First-principles data

r2SCAN+rVV10 gives amorphous Si–Y–O–N (29.1 at.% Si, 11.3 at.% Y, 28.6 at.% O and 31 at.% N) (remark: a learned potential made the glass) a vibrational entropy at 300 K of 1.71 k_B per atom and a zero-point energy of 96.0 meV/atom. r2SCAN+rVV10 predicts that amorphous GeTeSe (atomic ratio Ge:Te:Se = 28:62:10) (remark: a learned potential made the glass) has a vibrational entropy at 300 K of 5.63 k_B per atom and a zero-point energy of 21.0 meV/atom. r2SCAN+rVV10 predicts that amorphous AsSe (atomic ratio As:Se = 9:91) (remark: a learned potential made the glass) has a vibrational entropy at 300 K of 5.35 k_B per atom and a zero-point energy of 24.5 meV/atom. r2SCAN+rVV10 gives amorphous GeAsTeSe (atomic ratio Ge:As:Te:Se = 10:5:40:45) (remark: a learned potential made the glass) a vibrational entropy at 300 K of 5.51 k_B per atom and a zero-point energy of 22.4 meV/atom. r2SCAN+rVV10 gives amorphous Ti–Nb–O (28.8 at.% Ti, 3.9 at.% Nb and 67.3 at.% O) (remark: a learned potential made the glass) a vibrational entropy at 300 K of 2.10 k_B per atom and a zero-point energy of 74.1 meV/atom. r2SCAN+rVV10 gives amorphous Hf–Al–O (21.4 at.% Hf, 14.3 at.% Al and 64.3 at.% O) (remark: a learned potential made the glass) a vibrational entropy at 300 K of 2.12 k_B per atom and a zero-point energy of 75.9 meV/atom. r2SCAN+rVV10 predicts that amorphous GeSbSe (atomic ratio Ge:Sb:Se = 49:18:33) (remark: a learned potential made the glass) has a vibrational entropy at 300 K of 4.82 k_B per atom and a zero-point energy of 26.1 meV/atom. r2SCAN+rVV10 gives amorphous Si91Ba9 oxide (remark: a learned potential made the glass) a vibrational entropy at 300 K of 1.84 k_B per atom and a zero-point energy of 101 meV/atom. r2SCAN+rVV10 gives amorphous SiAsTeS (atomic ratio Si:As:Te:S = 15:5:50:30) (remark: a learned potential made the glass; the alloy has partly unmixed) a vibrational entropy at 300 K of 4.81 k_B per atom and a zero-point energy of 34.1 meV/atom. r2SCAN+rVV10 predicts that amorphous Al–O–N (44.8 at.% Al, 31.5 at.% O and 23.8 at.% N) (remark: a learned potential made the glass) has a vibrational entropy at 300 K of 1.47 k_B per atom and a zero-point energy of 93.2 meV/atom. r2SCAN+rVV10 predicts that amorphous Ge–Nb–Bi–O (24.5 at.% Ge, 5.9 at.% Nb, 2.3 at.% Bi and 67.3 at.% O) (remark: a learned potential made the glass; the cells have voids) has a vibrational entropy at 300 K of 2.42 k_B per atom and a zero-point energy of 76.3 meV/atom. r2SCAN+rVV10 gives amorphous Hf–Al–O (20.1 at.% Hf, 15.8 at.% Al and 64 at.% O) (remark: a learned potential made the glass) a vibrational entropy at 300 K of 2.09 k_B per atom and a zero-point energy of 76.9 meV/atom. r2SCAN+rVV10 gives amorphous Nb–Zr–Y–Sc–O (11.4 at.% Nb, 10 at.% Zr, 6.7 at.% Y, 5.4 at.% Sc and 66.6 at.% O) (remark: a learned potential made the glass) a vibrational entropy at 300 K of 2.31 k_B per atom and a zero-point energy of 68.7 meV/atom. r2SCAN+rVV10 predicts that amorphous Si–Ca–B–O–N (29.1 at.% Si, 8.6 at.% Ca, 5.1 at.% B, 22.9 at.% O and 34.3 at.% N) (remark: a learned potential made the glass) has a vibrational entropy at 300 K of 1.56 k_B per atom and a zero-point energy of 104 meV/atom. r2SCAN gives amorphous Ni81Zr19 (remark: a learned potential made the glass) a vibrational entropy at 300 K of 3.85 k_B per atom and a zero-point energy of 33.5 meV/atom. r2SCAN+rVV10 gives amorphous Si–Ti–O (29.7 at.% Si, 3.7 at.% Ti and 66.7 at.% O) (remark: a learned potential made the glass) a vibrational entropy at 300 K of 1.74 k_B per atom and a zero-point energy of 102 meV/atom. r2SCAN+rVV10 gives amorphous B64H29N7 at 2.025 g/cm³ (remark: a learned potential made the glass) a vibrational entropy at 300 K of 0.704 k_B per atom and a zero-point energy of 175 meV/atom. r2SCAN+rVV10 gives amorphous Si–Zr–B–O–N (21.7 at.% Si, 8.9 at.% Zr, 8.1 at.% B, 36.7 at.% O and 24.5 at.% N) (remark: a learned potential made the glass) a vibrational entropy at 300 K of 1.61 k_B per atom and a zero-point energy of 104 meV/atom. r2SCAN+rVV10 gives amorphous In–Sn–Si–O (22.2 at.% In, 8.9 at.% Sn, 5.9 at.% Si and 63 at.% O) (remark: a learned potential made the glass) a vibrational entropy at 300 K of 2.44 k_B per atom and a zero-point energy of 70.1 meV/atom. r2SCAN+rVV10 predicts that amorphous Hf41Zr39Al20 oxide (remark: a learned potential made the glass) has a vibrational entropy at 300 K of 2.21 k_B per atom and a zero-point energy of 71.8 meV/atom. r2SCAN+rVV10 predicts that amorphous Al–Hf–O (33 at.% Al, 5.8 at.% Hf and 61.2 at.% O) (remark: a learned potential made the glass) has a vibrational entropy at 300 K of 1.71 k_B per atom and a zero-point energy of 87.2 meV/atom. r2SCAN predicts that amorphous Fe67Co17P11W5 (remark: a learned potential made the glass; some cells are partly ordered) has a vibrational entropy at 300 K of 3.52 k_B per atom and a zero-point energy of 38.0 meV/atom. r2SCAN+rVV10 predicts that amorphous AsSbSe (atomic ratio As:Sb:Se = 25:14:61) (remark: a learned potential made the glass) has a vibrational entropy at 300 K of 5.20 k_B per atom and a zero-point energy of 24.6 meV/atom. r2SCAN+rVV10 predicts that amorphous Hf–Zr–Ba–O (26.9 at.% Hf, 5.1 at.% Zr, 2 at.% Ba and 66 at.% O) (remark: a learned potential made the glass) has a vibrational entropy at 300 K of 2.50 k_B per atom and a zero-point energy of 66.2 meV/atom. r2SCAN+rVV10 predicts that amorphous GeSbTeSe (atomic ratio Ge:Sb:Te:Se = 36:16:31:17) (remark: a learned potential made the glass) has a vibrational entropy at 300 K of 5.38 k_B per atom and a zero-point energy of 21.9 meV/atom. r2SCAN+rVV10 predicts that amorphous Zr–La–Te–O (11.9 at.% Zr, 4.4 at.% La, 17.7 at.% Te and 65.9 at.% O) (remark: a learned potential made the glass) has a vibrational entropy at 300 K of 2.71 k_B per atom and a zero-point energy of 63.1 meV/atom. r2SCAN+rVV10 gives amorphous Hf–Al–Si–Ti–O (20 at.% Hf, 10.9 at.% Al, 2.1 at.% Si, 2.1 at.% Ti and 64.9 at.% O) (remark: a learned potential made the glass) a vibrational entropy at 300 K of 2.12 k_B per atom and a zero-point energy of 76.9 meV/atom. r2SCAN+rVV10 predicts that amorphous Si–O–B–Ba–Na–K (21.79 at.% Si, 59.97 at.% O, 6.78 at.% B, 0.97 at.% Ba, 6.53 at.% Na and 3.96 at.% K) (remark: a learned potential made the glass) has a vibrational entropy at 300 K of 2.08 k_B per atom and a zero-point energy of 97.0 meV/atom. r2SCAN+rVV10 gives amorphous Al–Si–O (35.8 at.% Al, 3.5 at.% Si and 60.7 at.% O) (remark: a learned potential made the glass) a vibrational entropy at 300 K of 1.55 k_B per atom and a zero-point energy of 92.8 meV/atom. r2SCAN predicts that amorphous FeSiBP (atomic ratio Fe:Si:B:P = 56:16:16:12) (remark: a learned potential made the glass) has a vibrational entropy at 300 K of 2.80 k_B per atom and a zero-point energy of 52.8 meV/atom. r2SCAN+rVV10 predicts that amorphous Zr–Ba–O (27.3 at.% Zr, 9.1 at.% Ba and 63.6 at.% O) (remark: a learned potential made the glass) has a vibrational entropy at 300 K of 2.61 k_B per atom and a zero-point energy of 62.2 meV/atom. r2SCAN predicts that amorphous W62Ta27Ni11 (remark: a learned potential made the glass; some cells are partly ordered) has a vibrational entropy at 300 K of 4.55 k_B per atom and a zero-point energy of 25.9 meV/atom.